First-principles data

We ran r2SCAN shifted to the HSE06 gap on RhRb2Cl2F4 (I4/mmm) and found that its theoretical E_onset − Eg is 0.30 eV, its photon energy at which the direct absorption coefficient reaches 10 μm⁻¹ is 5.06 eV, its α at 589 nm (direct transitions only) is 0.38 per μm and its maximum theoretical PV efficiency for a 0.5-micrometer-thick absorber (direct absorption only) is 5.0 %.
When Sc2Ni2Sn3 (Cmcm) is calculated with r²SCAN, the DOS at the Fermi level is 0.51 per eV per atom.
When Hg2Cd3S4Se (I-4m2) is calculated with HSE06, the heat of formation is -0.53 eV per atom.
When a film of orthorhombic ZnSiN2(100) on enargite Cu3AsS4(110) is calculated with r2SCAN+rVV10, the interface separation energy is 1.36 J m⁻², the closest atomic contact across the interface is 1.73 Å and the dipole potential step across the interface is 0.539 eV.
When SrLaPtAs2 (C2/m) is calculated with r²SCAN, the G is 36 GPa and the Young's modulus is 92 GPa.
We ran r2SCAN+rVV10 with HSE06 band edges on Ga2O3(010) (β-gallia structure) with an Au(001) overlayer and found that its n-type Schottky barrier is 1.83 eV. In the lab, Au on Ga2O3 (β) shows a Schottky barrier for electrons of 1.38 eV (I-V).
When V4O5F7 (P1) is calculated with r2SCAN+U, the net magnetization is 0.19 μ_B/atom.
We ran GGA-PBEsol on CaIn2O4 (P21/m) and found that its lowest zone-centre optic mode frequency (negative when imaginary) is 88.40 1/cm, its ε∞ (isotropic average) is 4.195 and its mean long-wavelength refractive index is 2.048.
We ran r²SCAN on Sn3GaRh4Ca2 (P-4m2) and found that its average net Bader charge per Ca atom is 1.45 e, its average net Bader charge per Rh atom is -0.99 e, its average net Bader charge per Ga atom is 0.27 e and its average net Bader charge per Sn atom is 0.26 e.
We ran r²SCAN on Al5MnSc (P4/mmm) (remark: With all its spins parallel, the crystal lies 12 meV per spin above this order in r2SCAN, which is far less than in the model. So its spins don't follow the model, and none of these values can be relied on) and found that its mean-field estimate of the ordering temperature is 470 K.
We ran r²SCAN on Zn2Cu4Mg (I4/mmm) and found that its intraband plasma frequency is 6.93 eV, its rms band velocity at the Fermi level is 9.03 ×10⁵ m/s, its ρ0λ product is 9.85 ×10⁻¹⁶ Ω m², its lowest plasma frequency ωp is 6.83 eV, its ħω_p (max) is 6.98 eV and its product of resistivity and electron mean free path along the most favourable axis is 9.52 ×10⁻¹⁶ Ω m².
When InTi4N2S (P-6m2) is calculated with HSE06, the theoretical bandgap energy is 0.00 eV.
We ran r²SCAN on Ca2ZnIrO6 (C2/m) and found that its second-order elastic constant C44 is 45.7 GPa, its second-order elastic constant C55 is 57.0 GPa, its second-order elastic constant C66 is 31.5 GPa, its second-order elastic constant C15 is -19.0 GPa, its second-order elastic constant C25 is -7.3 GPa and its second-order elastic constant C35 is -21.9 GPa.
We ran the RPA on formation and cohesion (on r2SCAN's orbitals) on Ta2ZrN (P4/nmm) and found that its RPA cohesive energy is 7.60 eV per atom.
We ran r²SCAN on InCo3Sc3Ge2 (P-62m) (remark: the magnetic order is undecided) and found that its net magnetization is 0.00 μ_B/atom.
When Ta vacancy in In2Ta3Cl9 (C2/m) (site 8j at 0.13 0.4 0.14) is calculated with r2SCAN+rVV10 with HSE06 band edges (remark: further charges may be stable), the unpaired electron number in the q = 0 state is 3 and the unpaired electron number in the q = -2 state is 3.
We ran r2SCAN+U+rVV10 on the (0 0 1) surface plane of AlNi4Mg12Ca2LiO20 (C2/m) (against: Si) and found that its semilocal ionisation potential IP = E_vac − EV is 4.39 eV and its surface electron affinity Eea calculated with a semilocal XC functional is 0.57 eV.
When ZrHgRb2Cl6 (R-3) is calculated with r2SCAN+rVV10 shifted to the HSE06 gap, the long-wavelength refractive index is 1.83, the electronic part of the relative permittivity (εel) is 3.35, the refractive index at 589 nm is 1.90, the long-wavelength birefringence is 0.011, the birefringence at 589 nm is 0.015 and the Abbe coefficient is 13.
We ran r²SCAN on Mg9Ca2Sr (R-3m) and found that its heat of formation is -0.09 eV per atom.
We ran r²SCAN on AgAsO3 (C2/m) and found that its highest polar LO phonon frequency is 735 1/cm.
When cubic Rb2S is calculated with r2SCAN+rVV10, the nearest-neighbour bond length d(Rb–S) is 3.34 Å.
We ran phonons alone in r2SCAN, at 300 K on ZrScN2 (R-3m) (spin-orbit: if heavy) and found that its phonon-limited electrical resistivity at 300 K (r2SCAN, including any spin-orbit correction) is 13.47 micro-ohm cm and its electronic mean free path ℓ at T = 300 K from r²SCAN, with any spin–orbit coupling correction included is 8.0 nm.
When a neutral H interstitial defect in Be2RbF5 (C2) (32 atoms per supercell) is calculated with rMGGAC, the net spin magnetic moment per cell is 1 μ_B and the largest single-site spin moment (m_max) is 0.392 μ_B.
We ran r²SCAN on Cd2La3As6 (C2/m) and found that its wavelength at the reflectance minimum is 650 nm and its dip reflectance is 36 %.
When Sn2Pd2La (I4/mmm) is calculated with r²SCAN, the N(EF) with SOC is 0.51 per eV per atom.
We ran HSE06 on YLa2SbO7 (Imma) and found that its electronic part of the relative permittivity (εel) is 3.84, its real part of the refractive index is 1.96, its optical anisotropy Δn is 0.016, its electronic zero-frequency reflectivity R(0) is 0.105 and its electronic contribution to the polarizability is 18.7 Å³ per formula unit.
We ran r2SCAN+rVV10 on a film of fcc Cu(110) on cubic Rb2TeCl6(111), lattice match 3 and found that its closest atomic contact across the interface is 2.21 Å and its dipole potential step across the interface is -0.228 eV.
When Cd2CuInS4 (I-42m) is calculated with r²SCAN, the me* is 0.11 m_e.
When InAg3Ba2 (Cm) is calculated with r²SCAN, the electric field gradient (EFG) Vzz at indium nuclei is 7.17 ×10²¹ V/m², the asymmetry parameter of the electric field gradient at In is 0.07, the magnitude of the In quadrupole coupling constant is 134 MHz and the position of the highest-frequency peak in the indium NQR spectrum is 22.3 MHz.
When Pb6SiO8 (F-43m) is calculated with GGA-PBEsol, the me* is 0.44 m_e.
We ran HSE06 on K on the Mo site in 2H-MoS2 (P63/mmc) and found that its PL FWHM (300 K, electron capture, initial charge -1) is 0.24 eV.
We ran r²SCAN on Al3PdCo2Zr3 (P-62m) (remark: metallic, and in good metals electrons carry most of the heat) and found that its bulk/shear modulus ratio is 2.19, its longitudinal elastic wave velocity (vl) is 5.90 km s⁻¹, its transverse acoustic velocity is 3.14 km s⁻¹, its average sound velocity is 3.51 km s⁻¹, its T_Debye is 411 K and its minimum lattice thermal conductivity κ_min is 1.0 W/mK.